DFT results

- Ca4NiO6 in No. 167, chlorine-for-oxygen substitution (ClO): r²SCAN with HSE06 band edges (remark: further charges may be stable) transition level above valence band (+1/0) 1.67 eV, transition level below conduction band (+1/0) 1.37 eV